Calculated properties

Ca3PdZn (P21/m) / r2SCAN meta-GGA / average partial charge on calcium by Bader partitioning 1.26 e / average partial charge on palladium by Bader partitioning -2.52 e / average partial charge on zinc by Bader partitioning -1.25 e
Ni$_3$Rh$_2$Pt$_4$ (C2/m) / r2SCAN meta-GGA / average partial charge on nickel by Bader partitioning 0.40 e / average partial charge on rhodium by Bader partitioning 0.06 e / average partial charge on platinum by Bader partitioning -0.33 e
MgTe (P6$_3$/mmc) / r2SCAN+rVV10 / average partial charge on magnesium by Bader partitioning 1.65 e / average partial charge on tellurium by Bader partitioning -1.65 e
Ni12GaSb3 (P4/mmm) / r2SCAN meta-GGA / average partial charge on nickel by Bader partitioning -0.12 e / average partial charge on gallium by Bader partitioning 0.43 e / average partial charge on antimony by Bader partitioning 0.34 e
TlNp$_6$O$_{18}$ (P1) / r2SCAN+U / average partial charge on thallium by Bader partitioning 0.86 e / average partial charge on neptunium by Bader partitioning 2.88 e / average partial charge on oxygen by Bader partitioning -1.01 e
Rb$_2$Ti(IO$_3$)$_6$ (R$\bar{3}$) / r2SCAN meta-GGA / average partial charge on rubidium by Bader partitioning 0.90 e / average partial charge on titanium by Bader partitioning 2.41 e / average partial charge on iodine by Bader partitioning 2.72 e / average partial charge on oxygen by Bader partitioning -1.14 e
Cr$_2$Pt$_9$Ag (P4/mmm) / r2SCAN meta-GGA / average partial charge on chromium by Bader partitioning 1.20 e / average partial charge on platinum by Bader partitioning -0.30 e / average partial charge on silver by Bader partitioning 0.32 e
NbCoP (P2$_1$/m) / r2SCAN meta-GGA / average partial charge on niobium by Bader partitioning 1.26 e / average partial charge on cobalt by Bader partitioning -0.11 e / average partial charge on phosphorus by Bader partitioning -1.16 e